{"formula": "NaGe2N3", "sg": "Cmc21", "xc": "DFT-r2SCAN", "volume of the conventional unit cell (Z = 4) [Å³]": 295.2}
{"formula": "HgZnTe2", "sg": "P63mc", "xc": "DFT-PBEsol", "volume of the conventional unit cell [Å³]": 248.8, "number of formula units Z": 2}